DFT results

Compound	Space group	System	Functional	Remark	Result	experiment
Y2RuAuC	P4/mmm	-	r2SCAN	-	maximum ρλ over the transport axes 18.9 ×10⁻¹⁶ Ω m²	-
ScHf(CN2)2N	C2	-	r2SCAN+rVV10	-	ρ 4.83 g/cm3; decomposition energy ΔEd (compound minus competing phases) 32 meV per atom; cohesive energy per atom 6.62 eV atom⁻¹	-
RbRhIO6	P312	-	r2SCAN	-	effective density of states for holes at T = 300 K 1.5e+20 cm⁻³; spacing between the uppermost valence band and the next one of like spin 0.29 eV; energy separation between the spin-up and spin-down valence-band maxima 0.22 eV	-
SrCaLaBiO6	P-4n2	-	r2SCAN	has imaginary modes	phonon ω_min (imaginary modes negative) -173 1/cm; upper limit of the phonon spectrum 711 1/cm; highest Γ-point LO phonon wavenumber 711 1/cm	-
K2PbCr2O8	R-3m	-	r2SCAN+rVV10	-	total magnetic moment per atom 0.00 μB/atom	-
Cs2TeI4Br2	I4/mmm	-	r2SCAN+rVV10	-	electron mass m* in the basal (ab) plane 0.28 m_e; effective electron mass in the c direction 0.50 m_e	-
tetragonal ZrO2(100) covered by cubic Lu2O3(110)	-	-	r2SCAN+rVV10 with HSE06 band edges	-	VBO (Lu2O3 − ZrO2) 0.11 eV; CBO (Lu2O3 − ZrO2) 0.14 eV	-
Fe3Ge	Pm-3n	-	PBEsol	-	frequency of the lowest Γ-point optical mode (negative values denote imaginary frequencies) 114.5 1/cm	-
cubic Sr3BiN(110)/tetragonal InGaSb2(100) [zincblende (110)] stack	-	-	r2SCAN+rVV10	-	work per unit area to separate the interface into two free surfaces 0.73 J m⁻²; d_min (film–substrate) 2.14 angstrom; dipole potential step across the interface -2.81 eV	-
LaLuS2	P4/mmm	-	rev-vdW-DF2	-	volume per atom 22.4 Å³/atom	-
YFe2Ge2	I4/mmm	(001) surface, ending in half a plane of Y over Ge	r2SCAN	-	local moment on the iron atoms nearest the surface 2.76 Bohr magnetons	-
K2Si2S5	C2/c	-	r2SCAN+rVV10	-	Bader volume averaged over K sites 21.5 Å3; Bader volume averaged over Si sites 5.7 Å3; Bader volume averaged over S sites 34.8 Å3	-
Ni3Si	Pm-3m	-	revTPSS	-	a 3.454 angstrom	a = 3.5 Å (L1_2)
LaYO2Te	I4mm	-	HSE06	-	a 4.012 angstrom; lattice parameter c 12.84 angstrom; ρ 6.228 g/cm3; mean distance to the closest neighbouring atom 2.524 angstrom; shortest center-to-vertex distance in the Te coordination polyhedron 3.505 angstrom; maximum first-shell bond length around tellurium 4.358 angstrom	-
CsTaB2O6	Pmn21	Si replacing B	HSE06	-	(+1/0) thermodynamic transition level above the valence band edge 3.26 eV; (+1/0) thermodynamic transition level below the conduction band edge 1.67 eV; (0/-1) thermodynamic transition level above the valence band edge 3.39 eV; (0/-1) thermodynamic transition level below the conduction band edge 1.55 eV	-
KRbCdFCl3	Imm2	-	r2SCAN	-	mean clamped-ion dielectric constant 2.558; n∞ (orientational average) 1.599	-
Sr3LaNb3O12	R3	-	r2SCAN	-	second-order elastic constant C11 254 GPa; second-order elastic constant C12 109 GPa; second-order elastic constant C13 74.1 GPa; second-order elastic constant C33 170 GPa; second-order elastic constant C44 58.3 GPa; second-order elastic constant C14 18.5 GPa	-
ZnGa3ON3	P1	Al on Zn's site, site 1a at 0.49 0.5 0.5	HSE06	further charges may be stable	(+1/0) thermodynamic transition level above the valence band edge 2.58 eV; (+1/0) thermodynamic transition level below the conduction band edge 0.03 eV	-
CaLa2GaO	P4/mmm	-	r2SCAN	-	number of 5d electrons per lanthanum atom in filled states 2.1; centroid of the occupied La 5d PDOS (EF = 0) -2.01 eV; number of 4f electrons per lanthanum atom in filled states 0.1; centroid of the occupied La 4f PDOS (EF = 0) -2.61 eV; number of 4s electrons per gallium atom in filled states 1.3; centroid of the occupied Ga 4s PDOS (EF = 0) -5.82 eV	-
Cs2PdF3Br	Amm2	-0.75% biaxial strain in the (001) plane	HSE06	-	volume per atom 27.2 Å³/atom	-
BaSrLuAsO6	F-43m	-	MACE-MPA-0 (machine-learned potential)	-	volume per atom 13.4 Å³/atom	-
Co2Pt2Ni3Al7	P4/mmm	biaxially strained by -1% in the (001) plane	PBEsol	-	volume per atom 12.3 Å³/atom	-
Ti2VTe4	C2/m	-	r2SCAN+rVV10	-	nearest-neighbour bond length d(Ti–Te) 2.72 angstrom; nearest-neighbour bond length d(V–Te) 2.76 angstrom	-
Sc2Te3	C2/m	-	HSE06 + spin-orbit coupling	-	undoped electrical conductivity over relaxation time along the third principal axis at 300 K 0.018 ×10¹⁸ per Ω m s; undoped electrical conductivity over relaxation time along the third principal axis at 600 K 0.51 ×10¹⁸ per Ω m s; undoped electrical conductivity over relaxation time along the third principal axis at 900 K 1.9 ×10¹⁸ per Ω m s	-
LaAg4Zn8	I4/mmm	-	r2SCAN	-	main component Vzz of the EFG tensor at La 9.08 ×10²¹ V/m²; EFG asymmetry parameter η at the La site 0.00; magnitude of CQ(La) 45.2 MHz; highest zero-field quadrupole resonance frequency of the La nuclei 9.69 MHz; main component Vzz of the EFG tensor at Ag -3.14 ×10²¹ V/m²; EFG asymmetry parameter η at the Ag site 0.98	-
CaC2-type lutetium dicarbide	I4/mmm	-	PBE+D3	-	E_form -0.18 eV atom⁻¹	formation enthalpy -117 kJ/mol (298 K)
LuFe2O4	Pm	-	r2SCAN+U and HSE06	-	frequency of the highest polar LO mode 725 1/cm	-
Sr2RhC2	P-3m1	-	r2SCAN	-	colour parameter L* 71; CIELAB a* -14; CIE 1976 b* coordinate 8; chroma C* 16	-
BaSrCa2	Cm	-	r2SCAN	-	cohesive energy per atom 1.96 eV atom⁻¹; ρ 2.45 g/cm3	-
Ba6Pd2PtAu	R3	-	r2SCAN	metallic, and in good metals electrons carry most of the heat	Pugh's ductility index (B/G) 2.35; vl 2.49 km s⁻¹; transverse elastic wave velocity vt 1.30 km s⁻¹; average sound velocity 1.45 km s⁻¹; TD 126 K; κL,min 0.24 W/m-K	-
C-type CrP3O9	Cc	-	r2SCAN+U	-	E above hull 0.0 meV per atom; ρ 3.09 g/cm3	-
Ni2Te3	R-3m	-	r2SCAN+rVV10	-	imaginary part of the interband dielectric function at 0.5 eV 82; imaginary part of the interband dielectric function at 0.75 eV 59; imaginary part of the interband dielectric function at 1 eV 49; imaginary part of the interband dielectric function at 1.25 eV 35; imaginary part of the interband dielectric function at 1.5 eV 30; imaginary part of the interband dielectric function at 2 eV 16	-